SnNbO3F in Cc, (201) surface by r²SCAN => surface energy γ 0.54 J/m^2
(010) PtGe2 surface in Pnnm, terminated by Ge over Pt by r²SCAN => surface energy γ 1.18 J/m^2
(100) KBaNb2O6 surface in Fm-3m by r²SCAN => surface energy γ 1.08 J/m^2
(010) La2Se3 surface in P2_1/m, 10.6 Å film by r²SCAN => surface energy γ 0.72 J/m^2
(102) ordered AgIn0.5Ga0.5Te2 surface in I-4 by r²SCAN+rVV10 => surface energy γ 0.43 J/m^2
(0001) ScSnP2 surface in R-3m by r²SCAN => surface energy γ 0.39 J/m^2
(131) Zr4GaC2 surface in Cmcm by r²SCAN+rVV10 => surface energy γ 2.27 J/m^2
(10-10) Pb5CdS6 surface in P-3m1, 10.7 Å film by HSE => surface energy γ 0.36 J/m^2
Nd4SmN4 in C2/m, (001) surface by r²SCAN => surface energy γ 0.88 J/m^2
FeRuTe2Se2 in Pm, (001) surface, no spin by r²SCAN+rVV10 (remark: may be polar) => surface energy γ 1.23 J/m^2
Pd4GeSb in Pnma, (110) surface by r²SCAN => surface energy γ 1.03 J/m^2
Sc3Ni4Ge4 in Immm, (001) surface, no spin by r²SCAN+rVV10 => surface energy γ 1.80 J/m^2
(01-11) Nb2C surface in P-3m1 by r²SCAN+rVV10 => surface energy γ 2.75 J/m^2
(100) perovskite InCrO3 surface, 5.4 Å film by r²SCAN (remark: not the ground state) => surface energy γ 1.69 J/m^2
(123) AuInI4 surface in I-4 by r²SCAN+rVV10 => surface energy γ 0.20 J/m^2
(001) TiGaAl surface in I4_1/amd, 6.0 Å film by SG4 => surface energy γ 1.86 J/m^2